CHGNet 0.3.0 (machine-learned potential) predicts that VIr3 (I4/mmm) has a unit-cell volume of 112.6 Å³ and a number of atoms in the cell of 8.

MACE-MPA-0 (machine-learned potential) predicts that CaCd₂MgSc₈Zn₄ (P2/m, monoclinic) has a unit-cell volume of 342.6 Å³, a number of atoms in the cell of 16 and a volume per atom of 21.41 Å³.

r²SCAN+U gives InMoO₃ (Pnma, orthorhombic) a unit-cell volume (20 atoms) of 239.8 Å³.

DFT-PBE gives Cd₃Mg₂STe₄ (Cm, monoclinic) a unit-cell volume of 659.4 Å³ and a number of formula units Z of 2.

DFT-PBEsol gives Ga₄SeTe₅ (P1, triclinic) a unit-cell volume of 297.5 Å³ and a number of formula units Z of 1.

DFT-r2SCAN gives In₃Sc (I4/mmm, tetragonal) a unit-cell volume (8 atoms) of 183.6 Å³ and a volume per atom of 22.95 Å³.

DFT-HSE06 predicts that MoNbW₄ (C2/m, monoclinic) has a unit-cell volume of 192.0 Å³ and a number of atoms in the cell of 12.

r²SCAN+rVV10 predicts that Mn₃NNi (P4/nmm, tetragonal) has a unit-cell volume of 115.4 Å³ and a number of atoms in the cell of 10.

DFT (LDA) gives cubic AsB a unit-cell volume of 106.4 Å³ and a number of atoms in the cell of 8.

DFT (LDA) gives Hg4S3Te (Amm2) a unit-cell volume of 430.8 Å³ and a number of atoms in the cell of 16.

r²SCAN-L predicts that Hf₂NiRh (P4/mmm, tetragonal) has a unit-cell volume (Z = 1) of 66.45 Å³ and a volume per atom of 16.61 Å³.

r²SCAN+U gives Ag2FeF6 (P42/m) a unit-cell volume (Z = 2) of 265.1 Å³.